First-principles data

[SOGGA11] tetragonal AgAuCu [#107]: unit cell volume = 96.24 Å³, number of formula units Z = 2
[HSE] cubic Ni4PdPt [#216]: unit cell volume = 297.4 Å³, number of formula units Z = 4